Computed values

Hf2TiSi6 (C222) | rSCAN | density of states within about 0.2 eV of the Fermi energy 0.368 states/eV per atom
LaFeGe3 (I4mm) | r2SCAN+rVV10 | density of states within about 0.2 eV of the Fermi energy 0.477 states/eV per atom
Hf3Se2 (I4/mmm), +1% uniaxial strain along [110] | r2SCAN | density of states within about 0.2 eV of the Fermi energy 0.296 states/eV per atom
TaNi (P4/nmm) | HSE06 | density of states within about 0.2 eV of the Fermi energy 0.413 states/eV per atom | Fermi velocity averaged over the Fermi surface 5.692 10⁵ m/s | Voigt–Reuss–Hill shear modulus 97.73 GPa | polycrystalline Young's modulus (Hill) 256.7 GPa | single-crystal elastic constant C11 317.8 GPa | single-crystal elastic constant C12 191.4 GPa
SnCdS2 (P3m1), on the lattice of SnHgS2 | mTASK | density of states within about 0.2 eV of the Fermi energy 0.240 states/eV per atom
Mg4LaAl3 (P4/mmm) | r2SCAN | density of states within about 0.2 eV of the Fermi energy 0.362 states/eV per atom
Cu2CoAl4 (P4/mmm) | rev-vdW-DF2 | density of states within about 0.2 eV of the Fermi energy 0.419 states/eV per atom
La4Zn3Ga(11-20) surface (R-3m), 10.4 Å film | r2SCAN | density of states within about 0.2 eV of the Fermi energy 0.860 states/eV per atom
Sb3Te2Se2(010) surface (C2/m), 10.7 Å film | optB88-vdW | density of states within about 0.2 eV of the Fermi energy 0.289 states/eV per atom
IrGa2(10-10) surface (P-62m), 6.1 Å film | LDA (remark: doubtful) | density of states within about 0.2 eV of the Fermi energy 0.594 states/eV per atom
Pb3CdBi (P2_1/m) | HSE06 | density of states within about 0.2 eV of the Fermi energy 0.404 states/eV per atom | Voigt–Reuss–Hill shear modulus 7.61 GPa | polycrystalline Young's modulus (Hill) 21.07 GPa | Poisson's ratio (Voigt–Reuss–Hill average) 0.385 | longitudinal acoustic velocity (polycrystalline average) 1.980 km/s | isotropic aggregate VS 0.858 km/s
RaSr2PdO5 (Immm) | v2-sregTM | density of states within about 0.2 eV of the Fermi energy 0.247 states/eV per atom
ScPd2Li (Fm-3m), on the lattice of ScPd2Pb | r2SCAN | density of states within about 0.2 eV of the Fermi energy 0.477 states/eV per atom | Fermi velocity averaged over the Fermi surface 5.778 10⁵ m/s
La3Sb2Te (P-3m1) | TM | density of states within about 0.2 eV of the Fermi energy 0.354 states/eV per atom
In3BN2P2 (P-4m2), -1.5% biaxial strain in the (001) plane | LDA | density of states within about 0.2 eV of the Fermi energy 0.140 states/eV per atom
CoAgInBi (Pmn2_1), -1.5% uniaxial strain along [100] | LDA | density of states within about 0.2 eV of the Fermi energy 0.575 states/eV per atom | strain energy per atom 0.915 meV atom⁻¹ | σ_uniaxial (tensile > 0) -0.976 GPa
Ti2AlN MAX phase | BEEF-vdW | density of states within about 0.2 eV of the Fermi energy 0.480 states/eV per atom
Hf2SSe2Te (P3m1), -0.75% uniaxial strain along [11-20] | rVV10 | density of states within about 0.2 eV of the Fermi energy 0.230 states/eV per atom | strain energy per atom 0.388 meV atom⁻¹ | σ_uniaxial (tensile > 0) -0.662 GPa
RuRh2Pt (I4/mmm) | OFR2 | density of states within about 0.2 eV of the Fermi energy 1.135 states/eV per atom | Fermi velocity averaged over the Fermi surface 4.641 10⁵ m/s
V2Sn (Cmcm), on the lattice of V2Al | PBEsol | density of states within about 0.2 eV of the Fermi energy 0.624 states/eV per atom
CrS (P6_3/mmc) | LDA (remark: not the ground state; doubtful: it relaxed to a cell whose proportions differ from the given one's by over 8%) | density of states within about 0.2 eV of the Fermi energy 1.255 states/eV per atom | Fermi velocity averaged over the Fermi surface 2.744 10⁵ m/s | maximum local spin moment 0.000 μ_B [observed: CrS (C2/c): ordered moment = 3.4 μB (for Cr, 77 K)]
CaPdIn6 (P4/mmm) | HSE06 | density of states within about 0.2 eV of the Fermi energy 0.256 states/eV per atom
FeB-type TiB, -1.2% biaxial strain in the (010) plane | mBEEF | density of states within about 0.2 eV of the Fermi energy 0.458 states/eV per atom
Hf7In (Cmmm), at 3 GPa | r2SCAN | density of states within about 0.2 eV of the Fermi energy 1.013 states/eV per atom